Simulation summary

Q: What does HSE give for a randomly mixed alloy of In0.622Ga0.378Sb in F-43m, #216?
A: The calculated electronic band gap is 0.46 eV.

Q: What does r2SCAN+rVV10 give for Si0.35Ba0.33Al0.32O1.02N0.32 glass (remark: a learned potential made the glass)?
A: The density is 3.933 g/cm³, the Young's modulus E is 79.066 GPa, the mean cationic coordination number ⟨CN⟩ is 5.167, the mean nearest-neighbour bond distance is 2.258 Å and the formation energy E_f is -2.717 eV per atom.